Cu2TeI4 (I4/m) by r²SCAN+rVV10 shifted to the HSE06 gap -> calculated onset above band gap 0.18 eV, onset of direct absorption at 10 per μm 2.36 eV, direct absorption at 589 nm 0.14 per μm, efficiency of an ideal solar cell 0.5 μm thick by direct absorption 17.7 %
livingstonite (HgSb₄S₈) by r²SCAN+rVV10 shifted to the HSE06 gap -> calculated onset above band gap 0.35 eV, onset of direct absorption at 10 per μm 2.55 eV, direct absorption at 589 nm 1.5 per μm, efficiency of an ideal solar cell 0.5 μm thick by direct absorption 16.9 %
indium diiodide (Pnna) by r²SCAN+rVV10 shifted to the HSE06 gap -> calculated onset above band gap 0.52 eV, onset of direct absorption at 10 per μm 3.02 eV, direct absorption at 589 nm 0.00 per μm, efficiency of an ideal solar cell 0.5 μm thick by direct absorption 8.8 %
LaAgPoS (R3̄m) by r²SCAN+rVV10 shifted to the HSE06 gap -> calculated onset above band gap 0.13 eV, onset of direct absorption at 10 per μm 2.44 eV, direct absorption at 589 nm 2.2 per μm, efficiency of an ideal solar cell 0.5 μm thick by direct absorption 20.0 %
Rb3K3PuBr8 (R-3m) by r²SCAN+rVV10 shifted to the HSE06 gap -> calculated onset above band gap 0.74 eV, onset of direct absorption at 10 per μm 6.72 eV, direct absorption at 589 nm 1.7 per μm, efficiency of an ideal solar cell 0.5 μm thick by direct absorption 21.2 %
BiCuP₂Se₆ (R3̄) by r²SCAN shifted to the HSE06 gap+SOC -> calculated onset above band gap 0.43 eV, onset of direct absorption at 10 per μm 2.27 eV, direct absorption at 589 nm 4.7 per μm, efficiency of an ideal solar cell 0.5 μm thick by direct absorption 18.7 %
Li3Mg2MoO6 (C2/m) by r²SCAN+U shifted to the HSE06 gap -> calculated onset above band gap 0.06 eV, onset of direct absorption at 10 per μm 3.99 eV, direct absorption at 589 nm 5.7 per μm, efficiency of an ideal solar cell 0.5 μm thick by direct absorption 11.6 %
Cs₂KUTe₄ (P2/m) by r²SCAN+rVV10 shifted to the HSE06 gap -> calculated onset above band gap 0.17 eV, onset of direct absorption at 10 per μm 1.70 eV, direct absorption at 589 nm 14 per μm, efficiency of an ideal solar cell 0.5 μm thick by direct absorption 26.1 %
PbCrTeO₆ (C2) by r²SCAN shifted to the HSE06 gap -> calculated onset above band gap 0.06 eV, onset of direct absorption at 10 per μm 1.94 eV, direct absorption at 589 nm 3.4 per μm, efficiency of an ideal solar cell 0.5 μm thick by direct absorption 24.3 %
KTlOs2O8 (C2/m) by r²SCAN shifted to the HSE06 gap -> calculated onset above band gap 0.00 eV, onset of direct absorption at 10 per μm 2.48 eV, direct absorption at 589 nm 0.36 per μm, efficiency of an ideal solar cell 0.5 μm thick by direct absorption 15.6 %
Ba2ThPuS6 (P21/c) by r²SCAN+rVV10 shifted to the HSE06 gap -> calculated onset above band gap 0.16 eV, onset of direct absorption at 10 per μm 2.65 eV, direct absorption at 589 nm 0.45 per μm, efficiency of an ideal solar cell 0.5 μm thick by direct absorption 17.5 %
InAtBr₂ (C2/m) by r²SCAN+rVV10 shifted to the HSE06 gap -> calculated onset above band gap 0.39 eV, onset of direct absorption at 10 per μm 3.17 eV, direct absorption at 589 nm 0.00 per μm, efficiency of an ideal solar cell 0.5 μm thick by direct absorption 7.7 %